DFT results

Q: What does r2SCAN+U give for Fe₂VO₅F [Pmn2₁, orthorhombic]?
A: The density is 4.65 g/cm³.

Task: estimate the GGA-PBE result for CsTlLuF₅ [C222₁, orthorhombic].
Answer: energy of formation -3.1 eV/atom

Task: estimate the r2SCAN meta-GGA result for δ-Al3Ni2 [P-3m1].
Answer: volume 14 Å³/atom

Q: What does PBE+D4 give for beta-lithium aluminide [Fd-3m, cubic]?
A: The density of states within about 0.4 eV of the Fermi level is 0.177 states/eV per atom.

Task: estimate the HSE06 hybrid DFT result for CaB₃C₄N [Amm2, orthorhombic].
Answer: net moment 0.0 μB/atom

Task: estimate the r2SCAN meta-GGA result for LuTeI [Pmmn, orthorhombic].
Answer: mean electron mass 0.55 m_e

Q: What does r2SCAN meta-GGA give for HfZrTc₄ [F-43m, cubic]?
A: The net moment is 0.0 μB/atom.

Q: What does r2SCAN meta-GGA give for Ba₃Lu₂O₅Te [P4/mmm, tetragonal]?
A: The net moment is 0.0 μB/atom.

Q: What does GGA-PBE give for LaCo₆ [C2/m, monoclinic]?
A: The largest atomic moment is 1.63 μB, the magnetisation is 0.90 T, the size of the spin polarisation at Fermi level is 53 % and the lead of parallel spins over the best other order is 15 meV per magnetic atom.

Q: What does AFQMC on cohesion (against r2SCAN) give for SrMg₂N₂ [P-3m1, trigonal]?
A: The correction by AFQMC to the cohesive energy is -0.05 eV per atom.

Q: What does r2SCAN meta-GGA give for trirutile magnesium tantalate?
A: The density is 7.81 g/cm³ and the cohesive energy is 6.99 eV/atom.

Task: estimate the r2SCAN meta-GGA result for Ra₃BaPt₂ [P3m1, trigonal].
Answer: density 6.86 g/cm³, energy above competing phases 2 meV/atom, cohesive energy 3.63 eV/atom and states at Fermi level 0.44 per eV per atom

Task: estimate the PET-OMAD-S (machine-learned potential) result for a sheet of Ga6Te2SeS3.
Answer: mean in-plane Young's modulus of the sheet 63.67 N/m

Task: estimate the r2SCAN+rVV10 result for HfTaPb₅Te [Pmmn, orthorhombic].
Answer: net moment 0.0 μB/atom

Q: What does GGA-PBE give for K₂SnP₂ [Ibam, orthorhombic]?
A: The net moment is 0.0 μB/atom.

Q: What does r2SCAN+rVV10 give for Sr₂GeTcO₆ [P4/mcc, tetragonal]?
A: The density is 6.30 g/cm³, the energy above competing phases is 35 meV/atom and the cohesive energy is 5.66 eV/atom.

Q: What does GGA-PBEsol give for HfNbC₂ [P-6m2, hexagonal]?
A: The elastic constant C44 is -5.53 GPa, the Drude plasma energy (mean over directions) is 4.130 eV, the Drude plasma energy (in the basal plane) is 4.298 eV, the Drude plasma energy (along c) is 3.770 eV, the resistivity times mean free path, ρλ (mean over directions) is 10.05 10⁻¹⁶ Ω m² and the resistivity times mean free path, ρλ (in the basal plane) is 9.184 10⁻¹⁶ Ω m².

Task: estimate the DFT-LDA result for GeBi₃SbTe₇ [P3m1, trigonal] (+2.4% uniaxial strain along [11-20], other dimensions held).
Answer: theoretical band gap 0.2 eV

Task: estimate the GGA-PBEsol result for SrCd₂P₂ [P-3m1, trigonal].
Answer: volume 23 Å³/atom

Q: What does r2SCAN meta-GGA give for NaScSe2 [R-3m]?
A: The net moment is 0.0 μB/atom.

Q: What does GGA-PBE give for Cr₂TiO₆ [P4₂/mnm, tetragonal]?
A: The density is 4.59 g/cm³, the energy above competing phases is 52 meV/atom, the cohesive energy is 5.82 eV/atom and the states at Fermi level is 0.37 per eV per atom.

Q: What does GGA-PBE give for the (11-20) GaAlN₂ surface [P3m1, trigonal] (7.9 Å film)?
A: The surface energy is 1.9 J/m2.

Task: estimate the HSE06 hybrid DFT result for thallium triiodide [Pnma, orthorhombic].
Answer: theoretical band gap 2.2 eV

Q: What does GGA-PBEsol give for W [Im-3m]?
A: The density is 19.44 g/cm³, the mean distance to the nearest neighbour is 2.732 Å, the lattice constant a is 3.155 Å and the mean distance from the W site to its 8 nearest neighbours is 2.732 Å.
In the lab, it shows a density of 19.25 g/cm³ (bcc, 293 K, X-ray diffraction) and a = 3.17 Å (bcc, 298 K).

Q: What does revPBE give for Rb₄ICl₃ [Pm-3m, cubic]?
A: The mean electron mass is 0.42 m_e.

Task: estimate the HSE06 hybrid DFT result for BaSrTc2O6 [P63/mmc].
Answer: theoretical least direct gap 3.04 eV, density 6.42 g/cm³ and energy above competing phases 53 meV/atom

Q: What does r2SCAN meta-GGA give for TiAgGa₂ [I-4m2, tetragonal]?
A: The volume is 16 Å³/atom.

Q: What does r2SCAN+rVV10 give for K₂CoAs₂ [Cmcm, orthorhombic] (remark: the magnetic order is undecided)?
A: The lead of parallel spins over the best other order is -0.3 meV per magnetic atom.

Q: What does r2SCAN meta-GGA give for Gd2ZrPt2 [R-3]?
A: The density is 11.30 g/cm³, the energy above competing phases is 45 meV/atom, the cohesive energy is 6.03 eV/atom and the states at Fermi level is 0.89 per eV per atom.

Task: estimate the GGA-PBE result for SnTa2O6 [C2/c].
Answer: density 7.94 g/cm³, energy above competing phases -29 meV/atom and cohesive energy 6.76 eV/atom

Q: What does r2SCAN+rVV10 give for vysotskite (palladium sulfide)?
A: The density is 6.69 g/cm³, the energy above competing phases is -128 meV/atom and the cohesive energy is 4.23 eV/atom.
As measured, it has a density of 6.7 g/cm³ (tetragonal, 298 K) and a cohesive energy of 724 kJ/mol (heats of formation).

Task: estimate the r2SCAN0 result for BeCO3 [C2221].
Answer: energy of formation -1.8 eV/atom
Experimentally, BeCO3 (phase not stated) has a formation enthalpy of -245 kcal/mol (298.15 K).